When NiZn with Sn substituted for 3 of the 10 Zn atoms is calculated with DFT (r2SCAN) (remark: it fails the test of stability), the (V_compound − V_elements)/V_elements is -12.06 %, the formation enthalpy is -0.2015 eV/atom and the decomposition energy (compound minus competing phases) is 0.0579 eV/atom.